r²SCAN gives Al$_{8}$Cr$_{4}$Dy [#139] a rms displacement at 298 K (Dy, c) of 0.075 Å, a rms displacement at 298 K (Dy, perpendicular to c) of 0.074 Å, a rms displacement at 298 K (Cr, c) of 0.066 Å, a rms displacement at 298 K (Cr, perpendicular to c) of 0.066 Å, a rms displacement at 298 K (Al, c) of 0.082 Å and a rms displacement at 298 K (Al, perpendicular to c) of 0.076 Å.
r²SCAN+rVV10 and r²SCAN gives SnHfO$_{3}$ [#148] a mean longitudinal polar phonon of 69 meV.
HSE06 gives Mg2TiO3 [P63/mmc] a calculated least direct gap of 2.27 eV.
r²SCAN predicts that Al$_{2}$AuRh [#38] has a formation energy of -0.70 eV/atom.